At the r²SCAN+rVV10 level, Sr3Ag2Sb3 [Cmcm] shows a (ρλ)_max (worst transport axis) of 81.3 ×10⁻¹⁶ Ω m².
According to r2SCAN, Ba4InGe3 [Pmm2] has a (ρλ)_max (worst transport axis) of 369 ×10⁻¹⁶ Ω m² and a current spin polarization of 1 %.